HSE06 hybrid DFT run on monoclinic HfO2 (space group P21/c, monoclinic), hafnium-site niobium neighboring hafnium-site barium finished: binding energy ((Ba(Hf)-Nb(Hf))′ from Ba(Hf)′′ + Nb(Hf)^{•}, energy released on pairing) = 0.75 eV, binding energy ((Ba(Hf)-Nb(Hf))′′ from Ba(Hf)′′ + Nb(Hf)^{×}, energy released on pairing) = 0.24 eV, binding energy ((Ba(Hf)-Nb(Hf))′′′ from Ba(Hf)′′ + Nb(Hf)′, energy released on pairing) = -0.30 eV
r2SCAN meta-GGA run on monoclinic ZrO2 (space group P21/c, monoclinic), zirconium-site silicon neighboring zirconium-site calcium (remark: some electrons of Ca_Zr–Si_Zr(-3) may be the host's own) finished: binding energy ((Ca(Zr)-Si(Zr))′′′ from Ca(Zr)′′ + Si(Zr)′, energy released on pairing) = 0.19 eV
HSE06 hybrid DFT run on wurtzite GaN (space group P63mc), B on Ga's site next to Sc on Ga's site finished: binding energy ((B(Ga)-Sc(Ga))^{•} from B(Ga)^{•} + Sc(Ga)^{×}, energy released on pairing) = 0.46 eV, binding energy ((B(Ga)-Sc(Ga))^{×} from B(Ga)^{×} + Sc(Ga)^{×}, energy released on pairing) = 0.13 eV
HSE06 hybrid DFT run on InGaZnO4 (space group P2/m, monoclinic), zinc vacancy defect neighboring indium-site hafnium, chemically ordered alloy finished: binding energy ((Hf(In)-v(Zn))′ from Hf(In)^{•} + v(Zn)′′, energy released on pairing) = 0.92 eV
HSE06 hybrid DFT run on β-Si3N4, oxygen at an interstitial site neighboring a silicon vacancy defect (remark: v_Si–O_i(0) can rearrange into a lower defect; v_Si–O_i can rearrange into a lower defect; v_Si can rearrange into a lower defect) finished: binding energy ((v(Si)-O(i))^{×} from v(Si)^{×} + O(i)^{×}, energy released on pairing) = 2.57 eV